r2SCAN+rVV10 gives 3R-ZrCl2 (T = 300 K) a force from third-order IFCs as % of that from second-order IFCs at classical thermal displacements of 16, a percentage share of four-phonon interactions in the scattering of heat-conducting phonons of 4 and a wave-like tunneling share of κL in percent of 0.00.
r2SCAN meta-GGA predicts that Nd2O2Te [I4/mmm] (at 600 K) has a force from third-order IFCs as % of that from second-order IFCs at classical thermal displacements of 22, a percentage share of four-phonon interactions in the scattering of heat-conducting phonons of 22 and a wave-like tunneling share of κL in percent of 5.
r2SCAN meta-GGA gives B6P [R-3m] (at 600 K) a force from third-order IFCs as % of that from second-order IFCs at classical thermal displacements of 16, a percentage share of four-phonon interactions in the scattering of heat-conducting phonons of 3 and a wave-like tunneling share of κL in percent of 1.
r2SCAN meta-GGA predicts that CaTi(BO3)2 [R-3] (T = 600 K) has a force from third-order IFCs as % of that from second-order IFCs at classical thermal displacements of 19, a percentage share of four-phonon interactions in the scattering of heat-conducting phonons of 10 and a wave-like tunneling share of κL in percent of 14.
r2SCAN meta-GGA predicts that Hf2Ni2InBi [I-42d] (T = 300 K) has a force from third-order IFCs as % of that from second-order IFCs at classical thermal displacements of 13, a percentage share of four-phonon interactions in the scattering of heat-conducting phonons of 4 and a wave-like tunneling share of κL in percent of 3.
r2SCAN+U gives Cr3(PO4)2 [P2_1/c] (T = 300 K) a force from third-order IFCs as % of that from second-order IFCs at classical thermal displacements of 13, a percentage share of four-phonon interactions in the scattering of heat-conducting phonons of 9 and a wave-like tunneling share of κL in percent of 6.
r2SCAN meta-GGA predicts that Ge2P2S6 [P2_1/c] (T = 600 K) has a force from third-order IFCs as % of that from second-order IFCs at classical thermal displacements of 24, a percentage share of four-phonon interactions in the scattering of heat-conducting phonons of 18 and a wave-like tunneling share of κL in percent of 25.
r2SCAN meta-GGA predicts that Na4TlIn3O8 [R-3m] (T = 300 K) has a force from third-order IFCs as % of that from second-order IFCs at classical thermal displacements of 18 and a percentage share of four-phonon interactions in the scattering of heat-conducting phonons of 6.
r2SCAN meta-GGA gives LuBiO3 [R3c] (T = 300 K) a force from third-order IFCs as % of that from second-order IFCs at classical thermal displacements of 16, a percentage share of four-phonon interactions in the scattering of heat-conducting phonons of 14 and a wave-like tunneling share of κL in percent of 11.
r2SCAN+U predicts that MnGa2O4 [I-4] (T = 300 K) has a force from third-order IFCs as % of that from second-order IFCs at classical thermal displacements of 18, a percentage share of four-phonon interactions in the scattering of heat-conducting phonons of 8 and a wave-like tunneling share of κL in percent of 1.
r2SCAN meta-GGA gives MgCr2Se4 [Fd-3m] (at 600 K) a force from third-order IFCs as % of that from second-order IFCs at classical thermal displacements of 24, a percentage share of four-phonon interactions in the scattering of heat-conducting phonons of 10 and a wave-like tunneling share of κL in percent of 4.
r2SCAN meta-GGA predicts that Ba3La2(CO3)5F2 [C2/m] (T = 300 K) has a force from third-order IFCs as % of that from second-order IFCs at classical thermal displacements of 14 and a wave-like tunneling share of κL in percent of 44.
r2SCAN+U predicts that NiGa2CrO6 [C2/c] (at 600 K) has a force from third-order IFCs as % of that from second-order IFCs at classical thermal displacements of 22, a percentage share of four-phonon interactions in the scattering of heat-conducting phonons of 6 and a wave-like tunneling share of κL in percent of 7.
r2SCAN+rVV10 predicts that Cs2Nb3O5Cl7 [C2/c] (T = 300 K) has a force from third-order IFCs as % of that from second-order IFCs at classical thermal displacements of 17, a percentage share of four-phonon interactions in the scattering of heat-conducting phonons of 15 and a wave-like tunneling share of κL in percent of 47.
r2SCAN meta-GGA predicts that monazite-type CaSeO4 (T = 300 K) has a force from third-order IFCs as % of that from second-order IFCs at classical thermal displacements of 16, a percentage share of four-phonon interactions in the scattering of heat-conducting phonons of 14 and a wave-like tunneling share of κL in percent of 28.
r2SCAN+U predicts that CuCr2O4 [I41/amd] (at 600 K) has a force from third-order IFCs as % of that from second-order IFCs at classical thermal displacements of 21, a percentage share of four-phonon interactions in the scattering of heat-conducting phonons of 16 and a wave-like tunneling share of κL in percent of 19.